Simulation summary

Cs3TiTe3 [No. 12] / r²SCAN+rVV10 / volume of the unit cell: 1248 Å³ / number of atoms in the cell: 28 / volume per atom: 44.57 Å³
In3Al2GaP3As3 [No. 157] / GGA-PBE / unit cell volume: 299.1 Å³ / number of formula units Z: 1 / volume per atom: 24.93 Å³
ZnAu2SiS4 [No. 31] / r²SCAN / unit cell volume: 338.2 Å³ / number of atoms in the cell: 16
Mg4PdAl [No. 97] / BLYP+SOC / unit cell volume (12 atoms): 245.4 Å³
ScHf4N [No. 15] / r²SCAN / unit cell volume: 465.4 Å³ / number of atoms in the cell: 24
ThSc3As4 [Pm-3m] / GGA-PBEsol / cell volume: 177.4 Å³ / number of formula units Z: 1
LuNiAl2 [No. 63] / r²SCAN / cell volume V (16 atoms): 267.7 Å³
KBrF4 [No. 140] / DFT-LDA / unit cell volume (24 atoms): 381.8 Å³
K2HfCl6 [No. 14] / r²SCAN / volume of the conventional unit cell: 526.9 Å³ / number of atoms in the cell: 18
Gd2Y2O4TeF2 [No. 14] / r²SCAN / volume of the conventional unit cell (22 atoms): 367.8 Å³
Zn4Sn4SbP7 [P1] / GGA-PBEsol / volume of the unit cell: 372.3 Å³ / number of formula units Z: 1
TaNbO4 [No. 65] / GGA-PBEsol / cell volume: 140.1 Å³ / number of formula units Z: 2 / volume per atom: 11.68 Å³
BeHgMg2Se4 [No. 160] / GGA-PBEsol / unit cell volume (hexagonal axes, 24 atoms): 584.2 Å³
Nb2SnC MAX phase / r²SCAN / volume of the unit cell: 127.3 Å³ / number of formula units Z: 2 / volume per atom: 15.91 Å³
La3Ni2Ge2 [No. 71] / GGA-PBEsol / unit-cell volume (Z = 2): 318.6 Å³
ScRuNi2O6 [No. 146] / GGA-PBEsol (remark: not the ground state; doubtful) / conventional cell volume (hexagonal axes): 302.8 Å³ / number of atoms in the cell: 30
Ag9Li [Pmmm] / HISS / volume of the unit cell (10 atoms): 175.9 Å³
FeSi [No. 194] / SevenNet-l3i5 (machine-learned potential) / cell volume V: 44.94 Å³ / number of atoms in the cell: 4
CuAlTe2 [No. 115] / r²SCAN+D4 / volume of the unit cell: 106.2 Å³ / number of atoms in the cell: 4
K4AuI2Cl [No. 74] / PET-OMAD-S (machine-learned potential) / unit-cell volume (32 atoms): 1218 Å³
C13H16Ru [P-1] / optB88-vdW / cell volume V (60 atoms): 497.0 Å³ / volume per atom: 8.283 Å³
Ba3SrZr2O8 [Amm2] / GGA-PBEsol / cell volume: 455.2 Å³ / number of atoms in the cell: 28
SeS2 [No. 164] / r²SCAN+D3(BJ) / unit-cell volume: 63.05 Å³ / number of formula units Z: 1
LiWOs2 [No. 225] / r²SCAN / unit cell volume (16 atoms): 220.8 Å³ / volume per atom: 13.80 Å³